Simulation summary

Within r2SCAN+rVV10, GeAsP (P1) is found to have a mean electron mass of 0.26 m_e.

Within r²SCAN, Ti2CrCo (P4/mmm) is found to have a Curie Weiss temperature of 631 K.

Within r2SCAN+rVV10, C11H14N2O5 (P2_1) is found to have a mean Bader charge (C) of 0.60 e, a mean Bader charge (H) of 0.13 e, a mean Bader charge (O) of -1.18 e and a mean Bader charge (N) of -1.32 e.

Cd2OTe (I-42d) was studied in HSE, where its calculated band gap equals 0.45 eV.

ordered GeTe0.5Se0.5 (Pm) was studied in GW (G₀W₀@HSE06), where its quasiparticle weight at valence top equals 0.78 and its quasiparticle weight at conduction bottom equals 0.78.

hexagonal TaSi2(0001) on top of monoclinic As2Se3(010) was studied in r2SCAN+rVV10 (remark: this method failed a lab check: work of separation), where its work of separation equals 1.48 J/m².

Within r²SCAN, Cu2MnGaSe4 (I-4) (remark: without LO-TO splitting) is found to have a top optical phonon of 238 cm-1.

A sodium substitutional on barium (5-fold site) in Ba2OFAt (C2/m) (1/12 substitution) was studied in r2SCAN+rVV10, where its net spin moment of the cell equals 1 μB and its largest spin moment on one atom equals 0.472 μB.